Computed values

With r²SCAN, we obtain for CoNi2Pt [No. 25] an average imaginary part of the interband relative permittivity (800–2500 nm) of 51. With r²SCAN, we obtain for Zr2Ir2Al [Immm] an average imaginary part of the interband relative permittivity (800–2500 nm) of 35. Calculations on Zr2RuSi2 [No. 12] with r²SCAN yield an average imaginary part of the interband relative permittivity (800–2500 nm) of 32. With r²SCAN, we obtain for Sr3Rh2 [No. 65] an average imaginary part of the interband relative permittivity (800–2500 nm) of 19. With r²SCAN, we obtain for IrPtSb4 [No. 14] an average imaginary part of the interband relative permittivity (800–2500 nm) of 15. With r²SCAN, we obtain for La2IrAu3Ge4 [No. 99] an average imaginary part of the interband relative permittivity (800–2500 nm) of 30. With r²SCAN, we obtain for W2AlSi [No. 99] an average imaginary part of the interband relative permittivity (800–2500 nm) of 13. With r²SCAN, we obtain for La2CoN3 [No. 71] an average imaginary part of the interband relative permittivity (800–2500 nm) of 5.8. With r²SCAN, we obtain for LaYRu4P4 [P4/mmm] an average imaginary part of the interband relative permittivity (800–2500 nm) of 19.